Crystal & Symmetry & Theory & Remark & Result \\
\hline
SnAu6Mg & P4/mmm, No. 123 & HSE06 & - & calculated E_gap 0.00 eV \\
K2La(NO3)5·2H2O & Fdd2, No. 43 & r2SCAN & - & nearest-neighbour H–O distance 0.97 Å; nearest-neighbour N–O distance 1.22 Å; nearest-neighbour La–O distance 2.62 Å; nearest-neighbour K–O distance 2.73 Å \\
InAlRu2LaB & P4mm, No. 99 & PBEsol+DMFT & - & largest persistent d-electron local moment in the paramagnet 0.045 μB; largest instantaneous d-electron local moment 1.462 μB; mass enhancement factor 1.085 \\
TaS2 & P63/mmc, No. 194 & r2SCAN+rVV10 & - & exfoliation energy (E_exf) 22.1 meV Å⁻²; exfoliation energy 70 meV per atom; ionization potential (IP) of the isolated layer 6.13 eV \\
Cd5Ac & P6/mmm, No. 191 & r2SCAN & - & ⟨q_Bader⟩(Ac) 1.56 e; ⟨q_Bader⟩(Cd) -0.31 e \\
Ni4Pd2Co & R3m, No. 160 & EAM (force field) & without LO-TO splitting & ω_max(Γ) 298 cm^-1 \\
Al5Ga2As5Sb2 & R3m, No. 160 & PET-OMat-S (machine-learned potential) & - & lowest optical-branch frequency at the BZ center (negative for an imaginary mode) 32.78 cm^-1; average lattice thermal conductivity at 300 K 20.17 W m-1 K-1; in-plane (⊥ c) lattice thermal conductivity at 300 K 24.77 W m-1 K-1; c-axis phonon thermal conductivity κph at T = 300 K 10.99 W m-1 K-1; Tr(κL)/3 at 300 K with zero isotopic mass variance 20.31 W m-1 K-1 \\
MnZr5 & Cmmm, No. 65 & r2SCAN & - & magnetic moment per atom 0.00 μB per atom \\